With r²SCAN, we obtain for SrMg4AgZn2 (No. 166) a worst-axis ρ_0λ of 27.1 ×10⁻¹⁶ Ω m².
Calculations on Sr5Au5Zn2 (No. 12) with r²SCAN yield a worst-axis ρ_0λ of 26.3 ×10⁻¹⁶ Ω m².
With r²SCAN, we obtain for Ba3Sr2Ga2 (No. 12) a worst-axis ρ_0λ of 65.5 ×10⁻¹⁶ Ω m².
With r²SCAN, we obtain for Hf2Zn2In (No. 65) a worst-axis ρ_0λ of 21.7 ×10⁻¹⁶ Ω m².
Calculations on Y6CoBi2 (P-62m) with r2SCAN+rVV10 yield a worst-axis ρ_0λ of 70.2 ×10⁻¹⁶ Ω m² and a degree of spin polarization of the current of 44 %.
With r²SCAN, we obtain for Ca2Pt4AgGe3 (No. 115) a worst-axis ρ_0λ of 27.7 ×10⁻¹⁶ Ω m².
With r²SCAN, we obtain for CaCuAgGa2 (I-4m2) a worst-axis ρ_0λ of 10.2 ×10⁻¹⁶ Ω m².
With r²SCAN, we obtain for Zr5Fe4Ir (P4/mmm) a worst-axis ρ_0λ of 40.9 ×10⁻¹⁶ Ω m² and a degree of spin polarization of the current of 28 %.